Simulation summary

We ran PBEsol on tetragonal Al2IrTi in I-4m2 and found that its ⟨ρλ⟩ (orientational average) is 13.18 10⁻¹⁶ Ω m², its product of resistivity and electron mean free path in the ab plane is 25.10 10⁻¹⁶ Ω m², its out-of-plane (c-axis) ρλ product is 6.763 10⁻¹⁶ Ω m², its Hill-averaged Poisson ratio is 0.321, its vL (polycrystal) is 5.676 km/s and its speed of sound (shear waves, polycrystal) is 2.917 km/s.
We ran PBEsol on trigonal ZrHfCN in P3m1 and found that its ⟨ρλ⟩ (orientational average) is 13.91 10⁻¹⁶ Ω m², its product of resistivity and electron mean free path in the ab plane is 21.48 10⁻¹⁶ Ω m², its out-of-plane (c-axis) ρλ product is 8.159 10⁻¹⁶ Ω m², its Hill-averaged Poisson ratio is 0.243, its vL (polycrystal) is 6.694 km/s and its speed of sound (shear waves, polycrystal) is 3.900 km/s.
We ran r2SCAN on trigonal WTiN in P3m1 and found that its ⟨ρλ⟩ (orientational average) is 9.883 10⁻¹⁶ Ω m², its product of resistivity and electron mean free path in the ab plane is 10.30 10⁻¹⁶ Ω m², its out-of-plane (c-axis) ρλ product is 9.144 10⁻¹⁶ Ω m², its Hill-averaged Poisson ratio is 0.283, its vL (polycrystal) is 6.412 km/s and its speed of sound (shear waves, polycrystal) is 3.526 km/s.
We ran PBEsol on L10 IrNb and found that its ⟨ρλ⟩ (orientational average) is 5.719 10⁻¹⁶ Ω m², its product of resistivity and electron mean free path in the ab plane is 5.571 10⁻¹⁶ Ω m², its out-of-plane (c-axis) ρλ product is 6.040 10⁻¹⁶ Ω m², its Hill-averaged Poisson ratio is 0.316, its vL (polycrystal) is 5.373 km/s and its speed of sound (shear waves, polycrystal) is 2.786 km/s.